Computed values

We ran DFT (r2SCAN) on ScAsSSe3 (P1, triclinic) and found that its energy of formation is -0.72 eV/atom.
We ran DFT (r2SCAN) on AuPt3 (Pmmm, orthorhombic) and found that its energy of formation is 0.05 eV/atom.